First-principles data

HSE12s gives Co3Ni3Pt2 in Pmmm, no. 47 a calculated energy band gap of 0.00 eV.
Measurements on TmZn (Pm-3m) find a = 3.516 Å (CsCl type, 298 K). MS2 gives CsCl-type TmZn a unit-cell parameter a of 3.461 Å.
r2SCAN+rVV10 shifted to the HSE06 gap gives HgZnSe2 in P-4m2, no. 115 an ordinary index no at 589 nm (E ⊥ c) of 2.93 and a c-axis refractive index at 589 nm of 3.07.
HSE06+D3(BJ) predicts that P substituting for S (site 2 of 2) in TiSn4S2Se8 in P3m1, no. 156 (on 1 of 6 sublattice sites) has a calculated widest gap in the density of states around EF of 0.341 eV and a calculated energy gap between occupied and unoccupied states of 0.000 eV.
GAM gives the (010) Cu2GeS2Se surface in Imm2, no. 44 (film thickness 11.2 Å) a surface ionization potential of 4.63 eV.
r²SCAN gives NdAlH6 in R-3m, no. 166 a minimum aluminum–hydrogen bond distance d_min of 1.72 Å and a minimum neodymium–hydrogen bond distance d_min of 2.38 Å.
r²SCAN predicts that YBiO4 in P21/c has an elastic stiffness constant C46 of 5.8 GPa.
r²SCAN gives KNaZnH4 in P2_1/m, no. 11 an E_hull of 1 meV per atom, a cohesive energy of 2.10 eV/atom and a crystal density of 2.18 g cm⁻³.
LDA gives Cd4HgSeTe4 in I4mm, no. 107 a volume of 25.8 A^3/atom.
r2SCAN+rVV10 with HSE06 band edges gives a missing Au atom in K2Au2SnS4 in P-1, no. 2 (Wyckoff position 2i (0.47, 0.28, 0.18), at the chemical potential limit that most favours the defect) an energy of defect formation with the Fermi level at the gap centre of 0.53 eV.
r²SCAN predicts that Cu2ZnSiS2Te2 in C2, no. 5 (+0.75% biaxial strain parallel to (001)) has a frequency of the lowest Γ-point optical mode (negative values denote imaginary frequencies) of 68.70 cm^-1.
r²SCAN predicts that wurtzite-derived cadmium germanium nitride has an E_hull of 0.0 meV per atom, a cohesive energy of 3.74 eV/atom and a crystal density of 6.74 g cm⁻³.
r²SCAN predicts that Na4Au2SbP in Amm2 has a me* of 0.19 m₀.
HSE06+D3 predicts that NaCaB5O6(OH)6·5H2O in P-1 has a calculated energy band gap of 7.13 eV.
r2SCAN+rVV10 with HSE06 band edges predicts that Nb substituting for Mo in trigonal hafnium molybdate in P-31c, no. 163 has a number of unpaired electrons (q = +3) of 0.00, a number of unpaired electrons (q = +2) of 1, a number of unpaired electrons (q = +1) of 0.00 and a number of unpaired electrons (q = -1) of 0.00.
r2SCAN+U+rVV10 gives Fe2TcCl8 in C2/m a magnetic moment of 0.00 μB per atom.
r²SCAN predicts that BaPtZn in Pnma, no. 62 has a Ba 5d partial density of states at the Fermi level per eV per Ba atom of 0.39, a Pt 5d partial density of states at the Fermi level per eV per Pt atom of 0.099 and a Zn 3d partial density of states at the Fermi level per eV per Zn atom of 0.004.
r²SCAN gives Y3ScIr8 in R3m, no. 160 a volume of 17.6 A^3/atom.
r²SCAN predicts that Nb2Mo2C3 in C2/m has a L* value of 80, a CIELAB a* (+ red, − green) of -2, a yellowness (b*) of 4 and a chroma C* of 4.
B1WC predicts that a neutral missing S atom in W3MoS2Te6 in Pmm2, no. 25 (24 atoms/cell) (remark: doubtful) has a calculated widest gap in the density of states around EF of 0.606 eV and a calculated energy gap between occupied and unoccupied states of 0.606 eV.
r²SCAN gives YSc2GaN4 in Cmmm (-1.6% biaxial strain in the (001) plane) a frequency of the lowest Γ-point optical mode (negative values denote imaginary frequencies) of 100.8 cm^-1.
HSE06 with spin–orbit coupling gives holes in KZnB3O6 in P-1, no. 2 a maximum S²σ/τ at 300 K of 12 ×10¹⁰ W/(m K² s), a maximum S²σ/τ at 600 K of 18 ×10¹⁰ W/(m K² s) and a maximum S²σ/τ at 900 K of 19 ×10¹⁰ W/(m K² s).
r²SCAN predicts that La3NpO7 in P-1, no. 2 has a minimum neptunium–oxygen bond distance d_min of 2.03 Å and a minimum lanthanum–oxygen bond distance d_min of 2.34 Å.
r2SCAN with HSE06 band edges predicts that H in an interstitial position in Cu6Zn3As4S12 in R3, no. 146 has a (+1/-1) transition level above the valence band of 0.64 eV and a (+1/-1) transition level below the conduction band of 1.00 eV.